DFT results

With PBEsol, we obtain for Zr7ReN8 (Fm-3m) a conventional cell volume of 734.7 Å³ and a number of formula units Z of 4. Calculations on Gd4Ni3Bi8 (P-4m2) with r²SCAN yield a unit-cell volume (15 atoms) of 387.3 Å³. Calculations on Cd4Hg2Se4TeS (Cm) with Stillinger-Weber (force field) yield a conventional cell volume (24 atoms) of 677.7 Å³. Calculations on HgAlSI (P3m1) with vdW-DF3-opt2 yield a unit-cell volume (4 atoms) of 117.7 Å³ and a volume per atom of 29.42 Å³. With r2SCAN+rVV10, we obtain for SbOF (P21/m) a cell volume V of 101.4 Å³, a number of formula units Z of 2 and a volume per atom of 16.90 Å³. Calculations on CsRb5Au2C8N8 (P1) with r²SCAN yield a volume of the conventional unit cell of 548.2 Å³ and a number of atoms in the cell of 24. Calculations on ZrPdCu4 (F-43m) with PET-OMat-S (machine-learned potential) yield a unit cell volume of 330.7 Å³, a number of atoms in the cell of 24 and a volume per atom of 13.78 Å³. With PET-OMat-S (machine-learned potential), we obtain for CoIr3 (Pm-3m) a unit cell volume of 54.60 Å³ and a number of formula units Z of 1. Calculations on TiFeB (Pnma) with PBEsol yield a unit-cell volume of 121.9 Å³, a number of atoms in the cell of 12 and a volume per atom of 10.16 Å³. With r²SCAN, we obtain for Ag3CuPd3O8 (C2/m) a conventional cell volume (30 atoms) of 411.3 Å³ and a volume per atom of 13.71 Å³. With r²SCAN, we obtain for Ni3Se4 (P-1) a unit cell volume of 122.4 Å³ and a number of formula units Z of 1. With optB88-vdW, we obtain for c-ZrO2 a unit cell volume of 134.1 Å³ and a number of formula units Z of 4. Calculations on BiSbTe2 (P3m1) with PBE+D3(BJ) yield a unit-cell volume (12 atoms) of 395.1 Å³ and a volume per atom of 32.92 Å³. With PBEsol, we obtain for GaAl2P3 (Imm2) a volume of the unit cell (12 atoms) of 244.2 Å³. Calculations on Ta2Ir5Si (Pbam) with r²SCAN yield a unit cell volume of 236.0 Å³ and a number of atoms in the cell of 16. Calculations on HfTi3N4 (P4/mmm) with PBE yield a cell volume V (8 atoms) of 81.95 Å³. With MACE-MPA-0 (machine-learned potential), we obtain for MnPt5 (P2/m) a conventional cell volume of 92.09 Å³ and a number of formula units Z of 1. Calculations on Zr2TaWN2 (P4mm) with PBE yield a cell volume (6 atoms) of 89.55 Å³ and a volume per atom of 14.93 Å³. Calculations on Ru3Si (P21/m) with r²SCAN yield a unit cell volume (80 atoms) of 1041 Å³. With r²SCAN, we obtain for LaPdBi (P63mc) a cell volume V (Z = 2) of 158.7 Å³. With r²SCAN, we obtain for BaCuAs (I41md) a unit cell volume (Z = 4) of 298.8 Å³. With PBEsol, we obtain for Cd4SeS3 (Cm) a unit cell volume of 410.3 Å³ and a number of formula units Z of 2. Calculations on Sn4Ge2SeTe5 (P3m1) with SevenNet-0 (machine-learned potential) yield a unit cell volume of 369.5 Å³, a number of atoms in the cell of 12 and a volume per atom of 30.80 Å³. Calculations on fcc Cr with MACE-MPA-0 (machine-learned potential) yield a cell volume of 48.34 Å³, a number of atoms in the cell of 4 and a volume per atom of 12.08 Å³. With rMS-RPBEl, we obtain for β-SrCN2 a unit-cell volume (hexagonal axes, Z = 3) of 217.6 Å³. Calculations on Hf3TaRh4 (Cm) with PET-OMat-S (machine-learned potential) yield a unit-cell volume (Z = 2) of 278.9 Å³. With r2SCAN+rVV10, we obtain for NaGaGeAs2 (R3m) a conventional cell volume (hexagonal axes, 15 atoms) of 342.1 Å³ and a volume per atom of 22.81 Å³. Calculations on GeScSbS4 (R3m) with LDA yield a volume of the conventional unit cell (hexagonal axes, 21 atoms) of 431.4 Å³ and a volume per atom of 20.54 Å³. With HSE06, we obtain for MgCeNi2P2 (P-3m1) a volume of the unit cell (Z = 1) of 90.97 Å³. Calculations on HgZn2Te3 (Cc) with r2SCAN+rVV10 yield a unit cell volume (Z = 4) of 725.0 Å³. With PET-OMAD-S+D3(BJ) (machine-learned potential), we obtain for InGaAl4N6 (R3) a unit cell volume (hexagonal axes, Z = 3) of 402.1 Å³. Calculations on Al2TeSe2 (I41md) with r2SCAN+rVV10 yield a unit cell volume of 563.8 Å³ and a number of formula units Z of 4.